Simulation summary

Within SCAN+rVV10, V substituting for Hf in HfAsP (P4/nmm) (1 in 8) (remark: doubtful: it includes the strain energy of another functional's geometry) is found to have a ΔE_sub of 1.71 eV.